Simulation summary

Cs2Mn3CrF12 [No. 166] by r2SCAN+U => magnetisation 0.67 T, spin polarisation at Fermi level 100 %
Rb2CuPu3O12 [No. 2] by r2SCAN+U => magnetisation 0.11 T
WFe2Ni [No. 119] by DFT (r2SCAN) => magnetisation 0.80 T, spin polarisation at Fermi level -35 %
Cs3Ag2PuCl9 [No. 164] by r2SCAN+U => magnetisation 0.10 T, spin polarisation at Fermi level 90 %
C17H11MnN5S2 [No. 15] by r2SCAN+rVV10 => magnetisation 0.14 T
La4RuAl [No. 15] by DFT (r2SCAN) => magnetisation 0.032 T, spin polarisation at Fermi level 1 %
CrNi6Zn [No. 123] by DFT (r2SCAN) => magnetisation 0.076 T, spin polarisation at Fermi level 87 %
TiTaCo2 [No. 225] by DFT (r2SCAN) => magnetisation 0.60 T, spin polarisation at Fermi level 79 %
U6Co12Ge4C [No. 229] by DFT (r2SCAN) => magnetisation 0.074 T, spin polarisation at Fermi level -17 %
Zr2Fe3Ga4 [No. 69] by DFT (r2SCAN) => magnetisation 0.44 T, spin polarisation at Fermi level 35 %
cesium plutonyl chloride (Cs2PuO2Cl4) [No. 12] by r2SCAN+U => magnetisation 0.086 T
Mn(O2)F4 [No. 2] by r2SCAN+rVV10 => magnetisation 0.66 T, spin polarisation at Fermi level 100 %
Ba2Pt3IrO12 [C2/m] by DFT (r2SCAN) => magnetisation 0.062 T, spin polarisation at Fermi level 16 %
Cs2MoF7 [C2/c] by r2SCAN+U => magnetisation 0.063 T
Rb3AgMg2Br9 [No. 164] by r2SCAN+rVV10 => magnetisation 0.026 T, spin polarisation at Fermi level -58 %
MgTi3Se6 [No. 11] by r2SCAN+rVV10 => magnetisation 0.11 T, spin polarisation at Fermi level 67 %
CdPdRh2O6 [Cmmm] by DFT (r2SCAN) => magnetisation 0.16 T, spin polarisation at Fermi level -69 %
Sr2Eu2SbAsO [No. 107] by r2SCAN+rVV10 => magnetisation 0.84 T, spin polarisation at Fermi level 93 %
ordered Ba0.1875Ca0.8125 [No. 187] by DFT (r2SCAN) => magnetisation 0.00 T
La3Ni4Al4 [No. 217] by DFT (r2SCAN) => magnetisation 0.070 T, spin polarisation at Fermi level 71 %
Sc2Sb [No. 129] by DFT (r2SCAN) => magnetisation 0.069 T, spin polarisation at Fermi level 11 %
Y7Pd2Se2 [Imm2] by DFT (r2SCAN) => magnetisation 0.068 T, spin polarisation at Fermi level 29 %
Ti3Mn2 [P4/mmm] by DFT (r2SCAN) => magnetisation 0.24 T, spin polarisation at Fermi level -53 %
Mn2Fe5Al [No. 139] by DFT (r2SCAN) => magnetisation 1.45 T, spin polarisation at Fermi level -45 %